First-principles data

As measured, bulk FeTe2 (marcasite, Pnnm) has a band gap of 0.92 eV (polycrystal, thermal gap, from data above 600 K). We ran HISS on the (001) facet of pyrite-type FeTe$_{2}$ (6.2 Å slab) and found that its calculated electronic band gap is 2.2 eV.
When monoclinic La$_{4}$Se$_{3}$SCl$_{4}$ [Pm] (+2.4% (001) biaxial strain, out-of-plane dimension fixed) is calculated with M08-HX, the calculated electronic band gap is 4.5 eV.
We ran hybrid DFT (HSE06) on monoclinic Pb$_{2}$YbSbO$_{6}$ [C2/m] and found that its calculated electronic band gap is 3.4 eV.
We ran DFT (r2SCAN) on the (100) facet of tetragonal Ti$_{4}$TaN$_{4}$ [I4/m] (6.6 Å slab) and found that its calculated electronic band gap is 0.0 eV.
When trigonal Ca$_{2}$PI [P3m1] is calculated with PBE0, the calculated electronic band gap is 3.8 eV.
When tetragonal Sn$_{2}$ClF$_{5}$ [I4mm] is calculated with SCAN0, the calculated electronic band gap is 5.1 eV.
We ran hybrid DFT (HSE06) on HfSrSi2O7 [C2, monoclinic] and found that its calculated electronic band gap is 6.9 eV.
When hexagonal FrSnSb [P6$_{3}$mc] is calculated with hybrid DFT (HSE06), the calculated electronic band gap is 0.4 eV.
We ran r2SCAN+rVV10 on triclinic C$_{18}$H$_{20}$O [P-1] and found that its calculated electronic band gap is 3.1 eV.
When Sc5NCl8 [C2/m] is calculated with hybrid DFT (HSE06), the calculated electronic band gap is 0.0 eV.
When monoclinic Ba$_{3}$Au$_{2}$P$_{4}$ [C2/m] is calculated with hybrid DFT (HSE06), the calculated electronic band gap is 0.0 eV.
We ran DFT (r2SCAN) on Li2Te [P4/nmm] and found that its calculated electronic band gap is 2.5 eV.